{"compound": "NbIrGa5", "space_group": "P4/mmm", "system": "at 5 GPa", "method": "PBEsol", "mean density of states in a window of roughly ±0.2 eV centred on EF [states/eV per atom]": 0.461}
{"compound": "Pt3In2Sn2", "space_group": "C2/m", "method": "r²SCAN", "interband part of Im ε(ω) at a photon energy of 3 eV": 13, "interband part of Im ε(ω) at a photon energy of 5 eV": 8.8}
{"compound": "CoGa2", "space_group": "Cmcm", "method": "HSE06", "remark": "doubtful: it includes the strain energy of another functional's geometry", "formation energy per atom [eV per atom]": -0.04}
{"compound": "K2Ca5S2", "space_group": "P-3m1", "method": "r2SCAN+rVV10", "density ρ [g cm⁻³]": 1.67, "decomposition energy ΔEd (compound minus competing phases) [meV atom⁻¹]": 96, "atomization energy per atom [eV per atom]": 3.13, "DOS at EF [per eV per atom]": 0.49}
{"compound": "SnPbGe2Si8", "space_group": "P1", "method": "r²SCAN", "calculated minimum direct band gap [eV]": 0.693}
{"compound": "MgZr3O", "space_group": "Pm-3m", "method": "MACE-MPA-0 (machine-learned potential)", "formation energy per atom [eV per atom]": -1.09}
{"compound": "Sr3Y(BO3)3", "space_group": "R-3", "system": "holes", "method": "r2SCAN with spin–orbit coupling", "remark": "The holes are so heavy that they may hop rather than move in bands, which the calculation assumes", "Seebeck coefficient α for a doping density of 1e+18/cm³ at 900 K [uV/K]": 842, "Seebeck coefficient α for a doping density of 1e+19/cm³ at 900 K [uV/K]": 644, "Seebeck coefficient α for a doping density of 1e+20/cm³ at 900 K [uV/K]": 445, "Seebeck coefficient α for a doping density of 1e+21/cm³ at 900 K [uV/K]": 245}
{"compound": "Ti2Cr2C3", "space_group": "C2/m", "method": "RPA@r2SCAN", "formation energy per atom [eV per atom]": -0.54}
{"compound": "AgAlSiS4", "space_group": "I-4", "method": "r²SCAN", "mean on-site force constant Φii of Ag [N/m]": 49, "mean on-site force constant Φii of Al [N/m]": 201, "mean on-site force constant Φii of Si [N/m]": 302, "mean on-site force constant Φii of S [N/m]": 167}
{"compound": "MgCdGe2P4", "space_group": "I-4", "system": "carriers: electrons", "method": "HSE06", "minimum vertical separation between the two lowest conduction bands near the CBM (HSE06, up to 5 eV) [eV]": 0.04}
{"compound": "Ag2HgGeSe2S2", "space_group": "C2", "method": "r2SCAN+rVV10 shifted to the HSE06 gap", "calculated energy difference ΔE (absorption onset minus band gap) [eV]": 0.06, "direct absorption edge (α = 10 μm⁻¹) [eV]": 2.19, "α at 589 nm (direct transitions only) [per μm]": 8.6, "ideal PCE at 0.5 μm absorber thickness (direct transitions only) [%]": 30.9}
{"compound": "Fe3Sn4", "space_group": "C2/m", "method": "PBEsol", "lattice constant a [angstrom]": 12.22, "unit cell dimension b [angstrom]": 4.120, "length of lattice vector c [angstrom]": 5.245, "density ρ [g cm⁻³]": 8.515, "average nearest-neighbor distance [angstrom]": 2.570, "angle between the a and c axes of the conventional cell [deg]": 108.4}
{"compound": "W2V2S5Te3", "space_group": "Pm", "system": "neutral sulfur-on-tungsten antisite (S_{W}) (3-fold site), 24-atom cell, from the pure elements", "method": "r2SCAN+D3(BJ)", "defect formation energy [eV]": 2.73}
{"compound": "GdOs2B2", "space_group": "Fddd", "method": "r²SCAN", "average Bader charge of Gd [e]": 1.68, "average Bader charge of Os [e]": -0.59, "average Bader charge of B [e]": -0.25}
{"compound": "BaTe3", "space_group": "P-421m", "method": "G0W0 with spin-orbit coupling", "calculated VBM–CBM gap [eV]": 1.62}
{"compound": "MgGa4Al3", "space_group": "Pmma", "method": "r²SCAN", "unscreened intraband plasma energy [eV]": 8.93, "lowest principal unscreened plasma frequency [eV]": 8.30, "lowest plasmon excitation energy [eV]": 14.31, "localized surface plasmon resonance quality factor −ε1/ε2 at 633 nm": 2.7, "solar absorptance at zero transmittance [%]": 8, "luminous transmittance of a 10 nm thick film [%]": 8}
{"compound": "Cu2AlGaO4", "space_group": "P2/c", "system": "2 + 2 superlattice", "method": "HSE06", "mean interatomic distance between gallium and its 6 nearest neighbouring atoms [angstrom]": 1.983, "mean interatomic distance between aluminum and its 6 nearest neighbouring atoms [angstrom]": 1.918}
{"compound": "ML MoSe2 supported on Pd(111)", "method": "r2SCAN+rVV10", "unrelaxed work of separation W_sep [J/m²]": 1.29, "interlayer distance [angstrom]": 2.39, "WF of the contact [eV]": 5.33, "E_vac(with sheet) − E_vac(without sheet) [eV]": -0.533}
{"compound": "Ba2LaBiO6", "space_group": "C2/m", "system": "Sm on La's site, in the growth that favours it most", "method": "r2SCAN with HSE06 band edges", "remark": "further charges may be stable", "defect formation energy at mid-gap [eV]": 0.10}
{"compound": "Cs2GeSe4", "space_group": "C2/m", "method": "r2SCAN and r2SCAN+rVV10", "static relative permittivity": 6.8}
{"compound": "V6SnGe", "space_group": "Amm2", "method": "r²SCAN", "mean Bader basin volume V_Bader of V [Å3]": 12.4, "mean Bader basin volume V_Bader of Sn [Å3]": 21.8, "mean Bader basin volume V_Bader of Ge [Å3]": 19.6}
{"compound": "Gd3Co2Zn", "space_group": "P4/mmm", "method": "PBEsol", "remark": "doubtful", "net magnetization [Bohr magnetons per atom]": 3.42}
{"compound": "Pu7GeBr12", "space_group": "R-3", "method": "r2SCAN+U", "magnetic moment at the Ge site [μ_B]": -0.18}
{"compound": "K3As", "space_group": "P63/mmc", "method": "strained cells' stresses (r2SCAN+rVV10)", "P-wave modulus (AMSET input) [GPa]": 26}